First-principles data

r²SCAN run on YIn2Sn (P4/mmm) finished: wavelength (dip in reflectance) = 670 nm, reflectance (dip in reflectance) = 68 %
r2SCAN+U+rVV10 run on Rb3Na3CrBr8 (C2/m) finished: mean Bader basin volume (Rb) = 28.4 Å³, mean Bader basin volume (Na) = 9.8 Å³, mean Bader basin volume (Cr) = 13.3 Å³, mean Bader basin volume (Br) = 42.0 Å³
r²SCAN run on Bi6GaO12 (R-3) finished: field gradient Vzz (Bi) = 15.4 ×10²¹ V/m², field gradient's asymmetry (Bi) = 0.74, quadrupole coupling size (Bi) = 157 MHz, highest NQR line (Bi) = 25.0 MHz, field gradient Vzz (Ga) = 2.20 ×10²¹ V/m², field gradient's asymmetry (Ga) = 0.00
diffusion Monte Carlo on cohesion (with LDA's fixed nodes, against r2SCAN+rVV10) run on silicon monotelluride (SiTe) (Cmc2_1) finished: correction by diffusion Monte Carlo to the cohesive energy = -0.10 eV per atom
PBEsol+DMFT at 600 K with a fixed double counting, paramagnetic run on Ni2Pd3 (R-3m), double counting: fixed, bands: pbesol, kelvin: 600 finished: paramagnet's gap by DMFT = 0.0 eV, paramagnet's largest lasting local moment along one axis by DMFT = 0.73 μB, largest instantaneous local moment along one axis by DMFT = 1.07 μB
PBEsol+DMFT run on Co5AlCu (I4mm) finished: largest lasting moment of a d shell in the paramagnet = 0.939 μB, largest instantaneous moment of a d shell = 1.646 μB, mass enhancement of the quasiparticles = 2.325
GGA-PBEsol run on CaMnSn (P4/nmm) finished: energy of formation = -0.30 eV/atom
r2SCAN+rVV10 run on VOF3 (P21/c) finished: electron density of states mass = 16 m_e, effective density of conduction states at 300 K = 1.6e+21 per cm³, distance to the next conduction band = 0.00 eV, hole mass = 12 m_e, hole density of states mass = 13 m_e, effective density of valence states at 300 K = 1.1e+21 per cm³
r2SCAN+rVV10 run on La3Pd2Sb4 (C2/m) finished: absorption of a small sphere in water (400 to 700 nm) = 16 μm²/μm³, absorption of a small sphere in water (700 to 1350 nm) = 6.2 μm²/μm³
SevenNet-l3i5 (machine-learned potential) run on MgRh5 (P-62m) finished: energy of formation = -0.18 eV/atom
r2SCAN with HSE06 band edges run on YSc3O6 (Ia-3), H interstitial defect, in the growth regime where the defect forms most readily finished: formation energy with Fermi level at valence band top (charge +1) = -1.76 eV, formation energy with Fermi level at valence band top (charge -1) = 5.12 eV
r2SCAN+rVV10 run on Pb2As2Po5 (P-3m1) finished: electrons per atom (filled shells, Pb 6s) = 1.9, band centre from the Fermi level (filled shells, Pb 6s) = -8.08 eV, electrons per atom (filled shells, Pb 6p) = 2.0, band centre from the Fermi level (filled shells, Pb 6p) = -3.08 eV, electrons per atom (filled shells, As 4s) = 1.9, band centre from the Fermi level (filled shells, As 4s) = -10.64 eV
GGA-PBEsol run on CsRbBa2P2 (P-4m2) finished: volume = 38.5 Å³/atom
sX-LDA run on CaNaAuGeS4 (C2) finished: computed band gap = 2.38 eV
r2SCAN+rVV10 run on Mn2TiSe6 (C2/m) finished: quadrupole coupling size (Ti) = 11.0 MHz, highest NQR line (Ti) = 2.36 MHz
HSE run on Al_Ge at the TiGe2(010)/Ge(001) interface, at a coverage of 1.24 × 10¹⁴ atoms cm⁻² (remark: the contact is strongly strained; an idealized interface; the same calculation in r2SCAN failed its lab check) finished: segregation energy (from the interior of Ge) = -0.68 eV, segregation energy (from the interior of TiGe2) = -0.07 eV, partition energy (inside TiGe2 less inside Ge) = -0.61 eV
r2SCAN+U+rVV10 run on SrMnInBr5 (C2/c) finished: field gradient Vzz (Sr) = -4.35 ×10²¹ V/m², field gradient's asymmetry (Sr) = 0.11, quadrupole coupling size (Sr) = 32.0 MHz, highest NQR line (Sr) = 5.34 MHz, field gradient Vzz (Mn) = -1.51 ×10²¹ V/m², field gradient's asymmetry (Mn) = 0.65
r²SCAN run on Na5TcO4F2 (Amm2) finished: computed least direct gap = 1.65 eV
r2SCAN+rVV10 and r2SCAN run on chalcopyrite LiInSe2 (I-42d) finished: strongest infrared line = 340 cm-1, strongest infrared line's intensity = 361 km/mol, total infrared intensity = 909 km/mol, highest polar longitudinal frequency = 369 cm-1
r²SCAN run on MnCoRh2 (P4/mmm) finished: bulk modulus = 192 GPa
r2SCAN+rVV10 run on HfNi4As4 (Pm) finished: density = 9.11 g/cm³, states at Fermi level = 0.51 per eV per atom
r2SCAN+rVV10 run on Be3SiPS2Br3 (I212121) finished: energy of formation = -0.93 eV/atom
r²SCAN run on CdHg5Te6 (P1), Au at the Hg position (site 3 of 5), substitution level 1/10 finished: lattice constant a = 4.609 Å, lattice constant b = 8.001 Å, lattice constant c = 12.28 Å, mean distance from the doped site to its 4 nearest neighbours = 2.727 Å, change in volume per atom = -1.627 %
r²SCAN run on amorphous O-Ti (33.3 at.% Ti, balance O), Ag interstitial defect, mean value across sites, Fermi level pinned to the valence band edge, Ag reservoir: fcc metal (remark: the same calculation in HSE06 failed its lab check; a learned potential made the glass) finished: formation energy (charge +2) = -1.41 eV, formation energy (charge +1) = -0.77 eV, formation energy (charge 0) = 2.10 eV, formation energy (charge -1) = 5.06 eV
r2SCAN + SOC run on Sn(PO4)F (Pnma), holes finished: Seebeck coefficient at 600 K (doping 1e+18 per cm³) = 798 μV/K, Seebeck coefficient at 600 K (doping 1e+19 per cm³) = 600 μV/K, Seebeck coefficient at 600 K (doping 1e+20 per cm³) = 401 μV/K, Seebeck coefficient at 600 K (doping 1e+21 per cm³) = 199 μV/K
N12 run on FrNa2SbS4 (I-42m), neutral Sb vacancy, 32-atom cell (remark: doubtful) finished: computed widest gap near the Fermi level = 0.874 eV
r²SCAN run on Ti4TaW3Al2 (P4mm) finished: density of states within about 0.2 eV of the Fermi level = 0.699 states/eV per atom
r²SCAN run on Ca2PdPt2 (C2/c) finished: interband ε2 (0.5 eV) = 40, interband ε2 (0.75 eV) = 29, interband ε2 (1 eV) = 26, interband ε2 (1.25 eV) = 19, interband ε2 (1.5 eV) = 19, interband ε2 (2 eV) = 17
r2SCAN+rVV10 run on Ir(110) deposited on YOF(01-12), fit 3 finished: shortest distance across = 2.05 Å, interface dipole = 1.26 eV
PET-OMAD-S (machine-learned potential) run on BaPdRuSi2 (I-4m2) finished: volume = 20.0 Å³/atom
HSE06 + SOC run on In3AlO6 (R-3), electrons finished: highest power factor over relaxation time (300 K) = 2.1 ×10¹⁰ W/(m K² s), highest power factor over relaxation time (600 K) = 5.8 ×10¹⁰ W/(m K² s), highest power factor over relaxation time (900 K) = 10 ×10¹⁰ W/(m K² s)
GGA-PBEsol run on Ta4AlW5 (P4/mmm), -1% (001) biaxial strain finished: volume = 16.1 Å³/atom